First-principles data

tetragonal Ta2B(001)/tetragonal PrOBr(001); r2SCAN+rVV10 (remark: this method failed a lab check: work of separation); ideal work of separation: 0.74 J m-2
NiAl(110)–Al-terminated Ti2AlN(0001) (211 MAX type) interface; r2SCAN+rVV10; ideal work of separation: 3.00 J m-2; min(W_sep, 2γ_metal): 3.00 J m-2; wetting angle: 60 deg; interfacial spacing d: 2.03 Å